First-principles data

[r²SCAN+rVV10] K3SbO3 (R3m, rhombohedral): theoretical density = 3.40 g/cm³, energy relative to competing phases = 158 meV atom⁻¹, crystal binding energy relative to isolated atoms = 3.57 eV per atom
[MACE-MPA-0+D3(BJ) (machine-learned potential)] Ga5In3TeSe7 (Cm, monoclinic): lowest optical phonon frequency at Γ (imaginary shown as negative) = 19.96 cm-1